First-principles data

* Y4TeS3 (P63/mmc): r²SCAN volume of the unit cell (16 atoms) 367.7 Å³
* NaInSn<sub>3</sub> (P2/m, No. 10): r²SCAN volume of the unit cell (10 atoms) 327.0 Å³, volume per atom 32.70 Å³
* dolerophanite (Cu<sub>2</sub>O(SO<sub>4</sub>)): RPBE volume of the unit cell 427.8 Å³, number of atoms in the cell 32, volume per atom 13.37 Å³
* tetragonal ZnF<sub>2</sub>: r²SCAN volume of the unit cell 69.42 Å³, number of atoms in the cell 6
* D022 NbPd3 (I4/mmm): PET-OMAD-S (machine-learned potential) volume of the unit cell (8 atoms) 119.8 Å³, volume per atom 14.97 Å³
* LaRh<sub>3</sub>B<sub>2</sub> (P6/mmm, No. 191): SevenNet-0 (machine-learned potential) volume of the unit cell (Z = 1) 83.55 Å³
* TaGe (F-43m, No. 216): PBEsol volume of the unit cell (Z = 4) 193.0 Å³, volume per atom 24.13 Å³
* Na2CoAlO4 (P2/m): r²SCAN volume of the unit cell 74.64 Å³, number of atoms in the cell 8
* SrTiCl<sub>6</sub> (P4<sub>2</sub>/m, No. 84): r²SCAN+rVV10 volume of the unit cell 425.9 Å³, number of atoms in the cell 16
* YCdNS (R-3m, No. 166): r²SCAN+D3(BJ) volume of the unit cell (hexagonal axes) 465.1 Å³, number of formula units Z 6, volume per atom 19.38 Å³
* La3ZnIn2 (P-3m1): r²SCAN volume of the unit cell (12 atoms) 358.2 Å³
* ZnCd<sub>2</sub>HgS<sub>4</sub> (P-42m, No. 111): PET-OMat-S (machine-learned potential) volume of the unit cell 197.8 Å³, number of formula units Z 1
* Ti<sub>4</sub>CN<sub>3</sub> (P-3m1, No. 164): r²SCAN+SOC volume of the unit cell (8 atoms) 77.33 Å³, volume per atom 9.666 Å³
* Li<sub>7</sub>Sn<sub>2</sub> (Cmmm, No. 65): PBEsol volume of the unit cell (Z = 4) 620.7 Å³
* Li2Be4CN2 (P-3m1): HSE06+D3 volume of the unit cell (9 atoms) 58.95 Å³
* Fr<sub>2</sub>NaScBr<sub>2</sub>Cl<sub>4</sub> (I4/mmm, No. 139): r²SCAN volume of the unit cell (Z = 2) 631.2 Å³, volume per atom 31.56 Å³